First-principles data

## In5S7 in C2/m, monoclinic
G0W0 from r2SCAN results
Fermi-level band narrowing in r2SCAN-based single-shot GW: -6 %
occupied quasiparticle bandwidth from one-shot GW on r2SCAN: 1.03 eV
G_0W_0(r²SCAN) QP spectral weight Z at the Fermi energy: 0.67